Computed values

MgVI4 (magnesium vanadium iodide) [P2/m, monoclinic], ultrathin sheet, N = 2 layers by r²SCAN+D3(BJ) → cleaving energy 0.2 J m-2
Mg2Ga2S5 [P-3m1], sheet, 2 layers by r²SCAN+D3(BJ) → cleaving energy 0.3 J m-2
TeSe2 [C2, monoclinic], ultrathin sheet, N = 3 layers by rVV10 → cleaving energy 0.5 J m-2
TiMoSe4 (titanium molybdenum selenide) [C2/m, monoclinic], ultrathin sheet, 1L by rVV10 → cleaving energy 0.5 J m-2
SnTaVS6 (tin tantalum vanadium sulfide) [Cm, monoclinic], ultrathin sheet, N = 2 layers by r²SCAN+D3(BJ) → cleaving energy 0.4 J m-2
CoSb2F12 [P-1, triclinic], ultrathin sheet, N = 2 layers by rVV10 → cleaving energy 0.3 J m-2
SnGeS2Se2 [P21/m, monoclinic], ultrathin sheet, 1L by rVV10 → cleaving energy 0.4 J m-2
PbClI [P3m1], sheet, 2 layers by rev-vdW-DF2 → cleaving energy 0.2 J m-2
ZrTe2 (zirconium telluride) [R-3m, rhombohedral], ultrathin sheet, N = 2 layers by LDA → cleaving energy 0.2 J m-2
CaOCl [C2/m, monoclinic], ultrathin sheet, N = 2 layers by HSE06+D3 → cleaving energy 0.2 J m-2
Pd5SnTe2 (palladium tin telluride) [I4/mmm, tetragonal], ultrathin sheet, N = 2 layers by r²SCAN+D3(BJ)-ATM+SOC → cleaving energy 0.5 J m-2
BaSeS [Cmcm, orthorhombic], ultrathin sheet, 1L by rVV10 → cleaving energy 0.5 J m-2
Zr2TiSe6 (zirconium titanium selenide) [P-31m, trigonal], ultrathin sheet, N = 2 layers by HSE06+D3 → cleaving energy 0.3 J m-2
H4NI [P4/nmm, tetragonal], ultrathin sheet, N = 2 layers by r²SCAN+D3(BJ) → cleaving energy 0.4 J m-2
CoSeS [P3m1, trigonal], ultrathin sheet, N = 3 layers by r²SCAN+rVV10 → cleaving energy 0.7 J m-2
NpI3 (neptunium iodide) [Cmcm, orthorhombic], ultrathin sheet, N = 3 layers by rVV10 → cleaving energy 0.3 J m-2
HfTaSe [P4/nmm], sheet, 2 layers by rVV10 → cleaving energy 0.6 J m-2
N2S3Cl2 [P21, monoclinic], ultrathin sheet, N = 2 layers by PET-MAD-S 1.6+D3(BJ) (machine-learned potential) → cleaving energy 0.4 J m-2
ordered ReS1.5Se0.5 [P-1, triclinic], ultrathin sheet, 1L by MACE-MPA-0+D3(BJ) (machine-learned potential) → cleaving energy 0.6 J m-2
ordered In0.875Ga0.125Se [Cm, monoclinic], ultrathin sheet, 1L by r²SCAN+D3(BJ) → cleaving energy 0.3 J m-2
C3NH5Br [P-1, triclinic], ultrathin sheet, N = 2 layers by rVV10 → cleaving energy 0.4 J m-2
SrH2S2 [P-3m1, trigonal], ultrathin sheet, N = 4 layers by HSE06+D3 → cleaving energy 0.2 J m-2